Computed values

[r²SCAN+rVV10] CdAlSbSe [I212121, #24]: shear modulus = 21 GPa, Young's modulus = 56 GPa
[r²SCAN with HSE06 band edges] Hf3Co gate on a-Al2O3 (remark: a learned potential made the glass; doubtful): hole barrier = 4.78 eV
[r²SCAN+rVV10] Mg2ZnBeTe4 [Cm, #8]: formation energy = -0.71 eV/atom
[DFT (r2SCAN)] Li2MgHg4Cd [R-3m, #166]: unscreened plasma energy of free electrons = 7.49 eV, least unscreened plasma energy over polarisations = 7.35 eV, lowest plasmon = 8.47 eV, plasmonic quality −ε1/ε2 at 633 nm = 1.5, sunlight absorbed by an opaque piece = 15 %, daylight through a 10 nm film = 22 %
[DFT (r2SCAN)] BaCa3Cu4N4 [P-42m, #111]: shear modulus = 43 GPa, Young's modulus = 112 GPa
[r²SCAN+U] SrMoSbO6 [P-31c], at 300 K: frequency below which heat is carried in 100 nm grains (50%) = 65 cm-1, frequency below which heat is carried in 100 nm grains (90%) = 220 cm-1
[DFT (r2SCAN)] Y2CrIr3 [R-3m, #166]: states at Fermi level with spin-orbit coupling = 0.67 per eV per atom, cohesive energy with spin-orbit coupling = 5.88 eV/atom
[r²SCAN+rVV10] Fm-3m Ag(100)/Fm-3m BaSe(100) junction: shortest distance across = 3.03 Å, interface dipole = 1.57 eV
[DFT (r2SCAN)] MgPd3Au12 [P4/mmm], neutral Mg-on-Au antisite (site 4 of 5), 32-atom cell: mean outward shift of the defect site's first shell of neighbours = -0.006 Å, largest shift of a host atom = 0.175 Å
[rigid-ion Morse (force field)] BaCa2O3 [Immm, #71]: lowest optical phonon at the zone centre (negative if imaginary) = 26.73 cm⁻¹
[DFT (r2SCAN)] La2Hf2O7 pyrochlore, T = 300 K: frequency below which heat is carried (50%) = 53 cm-1, frequency below which heat is carried (90%) = 256 cm-1
[r²SCAN+rVV10 with HSE06 band edges] KCdSb [P4/nmm, #129], native Cd interstitial, at the chemical potential limit most favorable to the defect (remark: further charges may be stable): formation energy with Fermi level at valence band top (charge +2) = 1.92 eV, formation energy with Fermi level at valence band top (charge +1) = 1.75 eV, formation energy with Fermi level at valence band top (charge 0) = 1.97 eV